Computed values

When Cd(SH)Cl [Pmn2_1] is calculated with r²SCAN, the mean Bader charge (Cd) is 1.12 e, the mean Bader charge (H) is 0.05 e, the mean Bader charge (S) is -0.50 e and the mean Bader charge (Cl) is -0.67 e.

We ran r²SCAN on VMnSb [F-43m] and found that its mean Bader charge (V) is 0.83 e, its mean Bader charge (Mn) is 0.00 e and its mean Bader charge (Sb) is -0.83 e.

We ran r2SCAN+rVV10 on C22H20F4I2N4O2 [P-1] and found that its mean Bader charge (C) is 0.35 e, its mean Bader charge (H) is 0.11 e, its mean Bader charge (O) is -1.27 e, its mean Bader charge (N) is -1.31 e, its mean Bader charge (I) is 0.29 e and its mean Bader charge (F) is -0.69 e.

When CaRu2Sn2B [P4/mmm] is calculated with r²SCAN, the mean Bader charge (Ca) is 1.40 e, the mean Bader charge (Ru) is -0.49 e, the mean Bader charge (Sn) is -0.08 e and the mean Bader charge (B) is -0.26 e.

We ran r²SCAN on CoPtCuGa [F-43m] and found that its mean Bader charge (Co) is 0.25 e, its mean Bader charge (Pt) is -1.05 e, its mean Bader charge (Cu) is 0.19 e and its mean Bader charge (Ga) is 0.61 e.

We ran r2SCAN+rVV10 on KSbSeS [P-1] and found that its mean Bader charge (K) is 0.81 e, its mean Bader charge (Sb) is 1.08 e, its mean Bader charge (Se) is -0.89 e and its mean Bader charge (S) is -1.00 e.

We ran r²SCAN on In2F3 [P-1] and found that its mean Bader charge (In) is 1.19 e and its mean Bader charge (F) is -0.79 e.

We ran r2SCAN+U on Ba2La2NiTe2O12 [R-3] and found that its mean Bader charge (Ba) is 1.63 e, its mean Bader charge (La) is 2.20 e, its mean Bader charge (Ni) is 1.38 e, its mean Bader charge (Te) is 3.39 e and its mean Bader charge (O) is -1.32 e.

We ran r²SCAN on La2Pt3Ge [Fmmm] and found that its mean Bader charge (La) is 1.70 e, its mean Bader charge (Pt) is -1.08 e and its mean Bader charge (Ge) is -0.16 e.

When TiPd9Sb2 [P4/mmm] is calculated with r²SCAN, the mean Bader charge (Ti) is 1.59 e, the mean Bader charge (Pd) is -0.31 e and the mean Bader charge (Sb) is 0.58 e.

When Rb2SnTeS2 [C2/m] is calculated with r2SCAN+rVV10, the mean Bader charge (Rb) is 0.82 e, the mean Bader charge (Sn) is 1.32 e, the mean Bader charge (Te) is -0.82 e and the mean Bader charge (S) is -1.07 e.

We ran r²SCAN on FeSeS [P21/c] and found that its mean Bader charge (Fe) is 0.72 e, its mean Bader charge (Se) is -0.22 e and its mean Bader charge (S) is -0.50 e.

We ran r²SCAN on BaRhCu2 [R3m] and found that its mean Bader charge (Ba) is 1.22 e, its mean Bader charge (Rh) is -0.82 e and its mean Bader charge (Cu) is -0.20 e.

When La2AuGa [P2_1/m] is calculated with r²SCAN, the mean Bader charge (La) is 1.40 e, the mean Bader charge (Au) is -1.58 e and the mean Bader charge (Ga) is -1.22 e.

We ran r²SCAN on La7RuPt4 [Cm] and found that its mean Bader charge (La) is 1.32 e, its mean Bader charge (Ru) is -1.75 e and its mean Bader charge (Pt) is -1.87 e.

We ran r²SCAN on Ag6PdF12 [R-3] and found that its mean Bader charge (Ag) is 1.01 e, its mean Bader charge (Pd) is 1.76 e and its mean Bader charge (F) is -0.65 e.

When V11Rh [Immm] is calculated with r²SCAN, the mean Bader charge (V) is 0.17 e and the mean Bader charge (Rh) is -1.84 e.

When LaCuZnAs2 [P3m1] is calculated with r²SCAN, the mean Bader charge (La) is 1.62 e, the mean Bader charge (Cu) is 0.17 e, the mean Bader charge (Zn) is 0.56 e and the mean Bader charge (As) is -1.18 e.

When TlBaCrCl6 [P-31c] is calculated with r2SCAN+U+rVV10, the mean Bader charge (Tl) is 0.78 e, the mean Bader charge (Ba) is 1.64 e, the mean Bader charge (Cr) is 1.67 e and the mean Bader charge (Cl) is -0.68 e.

We ran r2SCAN+rVV10 on LiNpZrSe4 [Imma] and found that its mean Bader charge (Li) is 0.89 e, its mean Bader charge (Np) is 1.80 e, its mean Bader charge (Zr) is 2.05 e and its mean Bader charge (Se) is -1.19 e.

We ran r2SCAN+rVV10 on C8H18BrNO2SZn [P-1] and found that its mean Bader charge (N) is -1.28 e, its mean Bader charge (H) is 0.05 e, its mean Bader charge (Zn) is 1.12 e, its mean Bader charge (C) is 0.17 e, its mean Bader charge (O) is -1.30 e and its mean Bader charge (S) is 1.25 e.

We ran r²SCAN on V2MoRh [P4/mmm] and found that its mean Bader charge (V) is 0.89 e, its mean Bader charge (Mo) is -0.58 e and its mean Bader charge (Rh) is -1.20 e.

When LaEuI4 [C2/c] is calculated with r2SCAN+rVV10, the mean Bader charge (La) is 1.40 e, the mean Bader charge (Eu) is 1.49 e and the mean Bader charge (I) is -0.72 e.

When Sc6CoP2 [P-62m] is calculated with r²SCAN, the mean Bader charge (Sc) is 1.29 e, the mean Bader charge (Co) is -3.28 e and the mean Bader charge (P) is -2.23 e.